First-principles data

compound, method, linear dichroism of the N K edge [Mb], depth of the N K edge's first peak under the conduction band by the Bethe-Salpeter equation [eV]
β-zirconium nitride iodide, BSE on r2SCAN, 1.29, -0.9